BiSnAu2Ba in I-4m2, #119; r2SCAN+rVV10; resistivity times mean free path along worst axis 32.9 ×10⁻¹⁶ Ω m²
AlTa4C3 in P6_3/mmc, #194; revPBE+D3; bulk modulus 258 GPa [experiment: bulk modulus 261 GPa (high-pressure X-ray diffraction)]
Al2GaCuSc4 in R-3m, #166; r2SCAN; resistivity times mean free path along worst axis 18.7 ×10⁻¹⁶ Ω m²
Sn2AuMn in P-3m1, #164; r2SCAN; reflectance (450 nm) 67 %; reflectance (550 nm) 69 %; reflectance (633 nm) 70 %; reflectance (650 nm) 71 %
Nb2Ca2O7 in P-1, #2; r2SCAN; hole mass (at 10° from [1−11]) 15 m_e; hole mass (at 21° from [1−1−1]) 33 m_e
CeFe2P2 in I4/mmm; r2SCAN; density of states within about 0.4 eV of the Fermi level 1.020 states/eV per atom
Mg3MoN4 in Pmn21, +0.75% biaxial strain in the (010) plane; MS-B86bl (remark: doubtful); mean electron mass 2.63 electron masses
Pd2RbCs3Te4 in C2, #5; r2SCAN (remark: doubtful); long-wavelength refractive index (mean over directions) 2.552